DFT results

CaZrSe3 (space group P2/m, no. 10) by PET-MAD, harmonic, on a structure that the potential relaxed and DFT didn't -> ratio of the lowest phonon gap's upper edge to its lower (1 if there is no gap) by a learned potential 1, zero-point energy by a learned potential 27.0 meV per atom, vibrational entropy at 298 K by a learned potential 184.0 J/(mol K)
Li2Sr2Ca2Ge2Te4Se3 (space group R-3m, no. 166) by a learned potential, harmonic, on a structure that the potential relaxed and DFT didn't -> ratio of the lowest phonon gap's upper edge to its lower (1 if there is no gap) by a learned potential 1.12, zero-point energy by a learned potential 25.7 meV per atom, vibrational entropy at 298 K by a learned potential 596 J/(mol K)
NbVO5 (space group P4/n, no. 85) by a learned potential, harmonic, on a structure that the potential relaxed and DFT didn't -> ratio of the lowest phonon gap's upper edge to its lower (1 if there is no gap) by a learned potential 1.42, zero-point energy by a learned potential 73.9 meV per atom, vibrational entropy at 298 K by a learned potential 133.7 J/(mol K)
AuGaZrO4 (space group C2/c, no. 15) by PET-MAD, harmonic, on a structure that the potential relaxed and DFT didn't -> ratio of the lowest phonon gap's upper edge to its lower (1 if there is no gap) by a learned potential 1, zero-point energy by a learned potential 62.0 meV per atom, vibrational entropy at 298 K by a learned potential 156.1 J/(mol K)
NbCu4 (space group Pmma, no. 51) by PET-MAD, harmonic, on a structure that the potential relaxed and DFT didn't -> ratio of the lowest phonon gap's upper edge to its lower (1 if there is no gap) by a learned potential 1, zero-point energy by a learned potential 31.9 meV per atom, vibrational entropy at 298 K by a learned potential 159.0 J/(mol K)
Ga4Ge3 (space group C2/m, no. 12) by PET-MAD, harmonic, on a structure that the potential relaxed and DFT didn't -> ratio of the lowest phonon gap's upper edge to its lower (1 if there is no gap) by a learned potential 1, zero-point energy by a learned potential 28.7 meV per atom, vibrational entropy at 298 K by a learned potential 258.3 J/(mol K)
TaGa2Ge2 (space group Pmma, no. 51) by a learned potential, harmonic, on a structure that the potential relaxed and DFT didn't -> ratio of the lowest phonon gap's upper edge to its lower (1 if there is no gap) by a learned potential 1, zero-point energy by a learned potential 31.1 meV per atom, vibrational entropy at 298 K by a learned potential 170.5 J/(mol K)
LiCa7Mg15GaO24 (space group P3m1, no. 156) by a learned potential, harmonic, on a structure that the potential relaxed and DFT didn't -> ratio of the lowest phonon gap's upper edge to its lower (1 if there is no gap) by a learned potential 1, zero-point energy by a learned potential 67.6 meV per atom, vibrational entropy at 298 K by a learned potential 763 J/(mol K)
AlHfVO6 (space group Pna2_1, no. 33) by PET-MAD, harmonic, on a structure that the potential relaxed and DFT didn't -> ratio of the lowest phonon gap's upper edge to its lower (1 if there is no gap) by a learned potential 1.02, zero-point energy by a learned potential 78.9 meV per atom, vibrational entropy at 298 K by a learned potential 134.1 J/(mol K)
HfSi6 (space group Cmcm, no. 63) by PET-MAD, harmonic, on a structure that the potential relaxed and DFT didn't -> ratio of the lowest phonon gap's upper edge to its lower (1 if there is no gap) by a learned potential 1, zero-point energy by a learned potential 54.3 meV per atom, vibrational entropy at 298 K by a learned potential 161.7 J/(mol K)
Sb3Te5 (space group P-3m1) by PET-MAD, harmonic, on a structure that the potential relaxed and DFT didn't -> ratio of the lowest phonon gap's upper edge to its lower (1 if there is no gap) by a learned potential 1, zero-point energy by a learned potential 16.5 meV per atom, vibrational entropy at 298 K by a learned potential 386.4 J/(mol K)
CsInTe2 (space group C2/c) by a learned potential, harmonic, on a structure that the potential relaxed and DFT didn't -> ratio of the lowest phonon gap's upper edge to its lower (1 if there is no gap) by a learned potential 1.41, zero-point energy by a learned potential 16.3 meV per atom, vibrational entropy at 298 K by a learned potential 211.6 J/(mol K)